DFT results

Crystal & Symmetry & Method & Result \\
\hline
WCo7 & No. 225 & BEEF-vdW & volume of the unit cell 367.5 Å³; number of atoms in the cell 32 \\
Y2ZrGeTe6 & No. 12 & r2SCAN+rVV10 & conventional cell volume (20 atoms) 641.6 Å³ \\
Al2AsBi & No. 156 & PBEsol+D3 & volume of the unit cell (Z = 1) 108.3 Å³ \\
CsRbBr2F2 & No. 107 & GGA-PBEsol & cell volume 338.6 Å³; number of formula units Z 2 \\
KCuZrSe3 & No. 63 & HSE & volume of the unit cell 589.7 Å³; number of formula units Z 4; volume per atom 24.57 Å³ \\
ZrTiO4 & No. 115 & rigid-ion Morse (force field) & unit cell volume (6 atoms) 67.70 Å³ \\
Ti3ZnAl2 & Cmmm & r²SCAN & unit cell volume 191.8 Å³; number of formula units Z 2 \\
Zr3Ti3GaBi2 & No. 189 & GGA-PBEsol & unit cell volume (9 atoms) 181.4 Å³ \\